Sn2N2Se in P63/mmc; LDA; volume of the conventional unit cell 159.4 Å³; number of formula units Z 2
TiO in Fm3̄m; r2SCAN+rVV10; volume of the conventional unit cell (Z = 4) 78.24 Å³
Ca₄OCl₆ in R3m; PBE; volume of the conventional unit cell (hexagonal axes) 871.9 Å³; number of formula units Z 3; volume per atom 26.42 Å³
ordered Mg₀.₆₂₅Cd₀.₁₂₅Zn₀.₂₅O in P4/mmm; HSE06; volume of the conventional unit cell 161.1 Å³; number of atoms in the cell 16; volume per atom 10.07 Å³
Y5Mo2O12 in C2/m; r²SCAN; volume of the conventional unit cell (Z = 2) 500.1 Å³
Hg2Zn2SeTe3 in P1; PBEsol; volume of the conventional unit cell 238.0 Å³; number of formula units Z 1; volume per atom 29.76 Å³
CsSb(PO4)2 in R-3; r²SCAN; volume of the conventional unit cell (hexagonal axes) 564.5 Å³; number of atoms in the cell 36; volume per atom 15.68 Å³
NbC in Immm; PET-MAD-S 1.6 (machine-learned potential); volume of the conventional unit cell 45.57 Å³; number of atoms in the cell 4
Y₂MgGa in P4/mmm; r²SCAN; volume of the conventional unit cell 99.72 Å³; number of atoms in the cell 4; volume per atom 24.93 Å³
TaRuRhGa in F4̄3m; PBEsol; volume of the conventional unit cell 232.7 Å³; number of atoms in the cell 16
HgHfNSb in P3m1; PBE; volume of the conventional unit cell 104.0 Å³; number of atoms in the cell 4
Ti₁₆Ge₅N₁₂ in P6̄m2; r²SCAN; volume of the conventional unit cell 373.6 Å³; number of formula units Z 1
LaIrGa in P6̄2m; r²SCAN; volume of the conventional unit cell (Z = 3) 188.0 Å³
wurtzite MgO in P63mc; rSCAN; volume of the conventional unit cell (4 atoms) 46.69 Å³; volume per atom 11.67 Å³
In4As2PSb in I-4; r²SCAN; volume of the conventional unit cell 469.3 Å³; number of atoms in the cell 16; volume per atom 29.33 Å³
Hg₂P₃Cl in C2/c; PBEsol; volume of the conventional unit cell 518.0 Å³; number of atoms in the cell 24